1. Sc5Pd4In (P4/mmm): r2SCAN EFG V_zz (In) -7.13 ×10²¹ V/m², (V_xx − V_yy)/V_zz at the In site 0.00, modulus of the indium nuclear quadrupole coupling e²Qq/h 133 MHz, highest pure quadrupole resonance frequency of indium 22.2 MHz